Calculated properties

Compound; Symmetry; Method; Result
BiAgO2; P2_1/m; SevenNet-l3i5+D3(BJ) (machine-learned potential); "unit cell volume 143.2 Å³; number of formula units Z 2; volume per atom 17.90 Å³"
Na2RbP; Fm-3m; r2SCAN; "unit cell volume 395.5 Å³; number of atoms in the cell 16"
Ga3In2P2As3; Imm2; MACE-MPA-0 (machine-learned potential); "unit cell volume 497.0 Å³; number of atoms in the cell 20; volume per atom 24.85 Å³"
Hf3ZrNb2N6; P-6m2; rVV10; "unit cell volume 140.5 Å³; number of formula units Z 1"
ZnMgO2; Ima2; PBEsol; "unit cell volume 378.3 Å³; number of atoms in the cell 32"
RhRu; P2/m; PBE; "unit cell volume 111.3 Å³; number of atoms in the cell 8"
cubic strontium hafnate; Pm-3m; PBE; "unit cell volume (5 atoms) 71.80 Å³; volume per atom 14.36 Å³"
LiBGeS4; I-4; HSE06; unit cell volume (14 atoms) 265.8 Å³
AlRu2Nb2; C2/m; HSE06; unit cell volume (Z = 2) 160.8 Å³
Ir3CeB2; P6/mmm; PBE; unit cell volume (Z = 1) 82.50 Å³
Au5PdNb2Mg4; I4/mmm; PET-OMat-S (machine-learned potential); "unit cell volume 419.8 Å³; number of atoms in the cell 24"
14H-silicon carbide; -; HSE06; "unit cell volume 287.8 Å³; number of atoms in the cell 28; volume per atom 10.28 Å³"